Computed values

With SOGGA11, we obtain for beta-SrGeP2O8 a unit cell volume (Z = 2) of 327.9 Å³ and a volume per atom of 13.66 Å³.
With SevenNet-l3i5 (machine-learned potential), we obtain for CuRu3 in #123 a unit cell volume (Z = 1) of 54.24 Å³.
With PBEsol, we obtain for Ag2Cu3 in R-3m a volume of the unit cell (hexagonal axes) of 218.6 Å³ and a number of atoms in the cell of 15.
Calculations on CaTi(BO3)2 in R-3 with r2SCAN yield a conventional cell volume (hexagonal axes) of 313.5 Å³ and a number of formula units Z of 3.
With r2SCAN, we obtain for NbMoO4 in #109 a cell volume V (Z = 4) of 283.4 Å³.
Calculations on NaInW2O8 (sodium indium tungstate) in #13 with r2SCAN yield a conventional cell volume (24 atoms) of 296.2 Å³.
Calculations on In2Ga4SeS5 in #8 with r²SCAN+D3(BJ) yield a unit-cell volume of 569.5 Å³ and a number of atoms in the cell of 24.
Calculations on Mg(IO3)2 (magnesium iodate) in #4 with r²SCAN+rVV10 yield a cell volume (Z = 2) of 257.0 Å³.
Calculations on Y2SiMoO8 in #82 with SevenNet-0+D3(BJ) (machine-learned potential) yield a volume of the conventional unit cell of 282.6 Å³ and a number of formula units Z of 2.
Calculations on Tm2Cu2In in #127 with r2SCAN yield a conventional cell volume (Z = 2) of 200.1 Å³.
With vdW-DF-cx, we obtain for PdPtCu6 in #225 a volume of the unit cell of 396.4 Å³, a number of formula units Z of 4 and a volume per atom of 12.39 Å³.
With r²SCAN+U, we obtain for Mg2FeMoO6 in R3 a cell volume V (hexagonal axes, 30 atoms) of 319.5 Å³.
With r²SCAN+rVV10, we obtain for NaNd12Te14 in #25 a volume of the conventional unit cell (Z = 1) of 904.2 Å³.
Calculations on V5Ni in #65 with PBEsol yield a unit cell volume of 149.2 Å³, a number of formula units Z of 2 and a volume per atom of 12.43 Å³.
Calculations on Sr4Bi2O in #139 with SCAN yield a conventional cell volume of 435.3 Å³ and a number of formula units Z of 2.
With r2SCAN, we obtain for RbK3O2 in #115 a unit-cell volume (6 atoms) of 135.4 Å³.